DFT results

When Sn5C3 (R3m) is calculated with r²SCAN, the lowest optical phonon at the zone centre (negative if imaginary) is 25.69 cm⁻¹.
When Cd2HgS2Te (Imm2) (-1.5% biaxial strain in the (010) plane) is calculated with HSE06, the lowest optical phonon at the zone centre (negative if imaginary) is 32.68 cm⁻¹.